Computed values

Conduction electrons in BaAg₂SnSeS₃ in P1 was studied in r2SCAN with spin–orbit coupling (remark: The undoped crystal's own electrons and holes change the coefficient by 10 μV/K or more up to 10¹⁸ per cm³ at 900 K, and the second set's often at heavier doping and lower temperature too. Those values hang on the gap, and on giving electrons and holes the same relaxation time. r2SCAN usually makes a gap too narrow. HSE06 gives these bands a gap of 1.21 eV), where its S (300 K, doping 1e+18 cm⁻³) equals -346 μV K⁻¹, its S (300 K, doping 1e+19 cm⁻³) equals -162 μV K⁻¹ and its S (300 K, doping 1e+20 cm⁻³) equals -46 μV K⁻¹. Within r²SCAN, low-temperature Li₃AsO₄ is found to have a NLO coefficient d_powder of 0.16 pm/V, a maximum second-order NLO coefficient d for co-polarized fundamental and SH waves of 0.28 pm/V and a Miller δ of 0.036 pm/V. FeCo2Ir9 in P4/mmm was studied in r²SCAN, where its largest spin magnetic moment in an atom-centered sphere equals 3.24 Bohr magnetons. Within r²SCAN, Pd₃AuO₆ in Cmmm is found to have a product of resistivity and electron mean free path along the least favourable axis of 37.6 ×10⁻¹⁶ Ω m². Within r2SCAN shifted to the HSE06 gap, LiMgAsO₄ in Cmcm is found to have an E_onset (direct absorption, α = 1/μm) of 5.71 eV, a theoretical optical absorption onset relative to Eg of 0.26 eV, an E_onset (direct absorption, α = 10/μm) of 6.78 eV, an α at 589 nm (direct transitions only) of 0.00 per μm and a photovoltaic efficiency limit of a 0.5 μm film from direct optical transitions of 0.0 %. Within r²SCAN, YRh₃Sn₂ in P6/mmm is found to have a density of states at the Fermi energy including spin-orbit interaction of 0.38 per eV per atom. Within vdW-DF-cx, La₂Rh₄Si₄ON in P4/mmm is found to have a theoretical energy gap of 0.00 eV. NaAc₂TaS₆ in R3̄ was studied in r2SCAN+rVV10, where its abs(CQ) for S equals 4.46 MHz and its frequency of the uppermost S NQR line equals 2.53 MHz.